Calculations on V6MoW3 (Amm2) with PET-OMAD-S (machine-learned potential) yield a volume of 13.9 Å³ per atom.
Calculations on BaMg2(AsO4)2 (R-3) with r²SCAN yield an elastic constant (C15) of -5.9 GPa.
With r²SCAN, we obtain for LaAl2N3 (Cmc2_1) a bulk modulus of 159 GPa.
Calculations on VW5Sn2 (P-4m2) with GGA-PBEsol yield a volume of 16.2 Å³ per atom.